According to MACE-MPA-0 (machine-learned potential), Hf3N2 (R-3c, #167) has a unit cell volume (hexagonal axes, 30 atoms) of 418.6 Å³.
At the DFT-PBEsol level, ZrNb7N8 (P2/m, #10) shows a unit-cell volume of 170.4 Å³ and a number of atoms in the cell of 16.
At the r²SCAN+rVV10 level, carbon diselenide (Pnma, #62) shows a unit cell volume (12 atoms) of 343.3 Å³ and a volume per atom of 28.61 Å³.
At the DFT-PBE level, TaNbP2 (P-6, #174) shows a unit cell volume of 218.3 Å³, a number of atoms in the cell of 12 and a volume per atom of 18.19 Å³.
At the DFT-r2SCAN level, Th3PuTiN5 (Imm2) shows a unit cell volume of 315.2 Å³ and a number of formula units Z of 2.
According to DFT-r2SCAN, Ti4Bi3Sb (R3, #146) has a volume of the unit cell (hexagonal axes) of 505.8 Å³ and a number of formula units Z of 3.
At the r²SCAN+rVV10 level, HfCoV2Ge2 (I4mm, #107) shows a volume of the unit cell (Z = 2) of 179.0 Å³.
At the revTPSS level, TiAg2Zn (I4/mmm) shows a unit cell volume of 125.4 Å³, a number of atoms in the cell of 8 and a volume per atom of 15.67 Å³.
At the r²SCAN+rVV10 level, CsFeO2 (P2_12_12_1, #19) shows a unit cell volume of 289.0 Å³ and a number of atoms in the cell of 16.
According to DFT-PBEsol, NaCaAt3 (P63/mmc) has a unit cell volume (Z = 2) of 455.9 Å³.
According to revPBE+D3, NaBa4Sb3O12 (Im-3m, #229) has a unit cell volume of 579.6 Å³ and a number of formula units Z of 2.
At the r²SCAN+rVV10 level, CsRbCl2 (P4/mmm, #123) shows a volume of the conventional unit cell of 126.9 Å³, a number of atoms in the cell of 4 and a volume per atom of 31.73 Å³.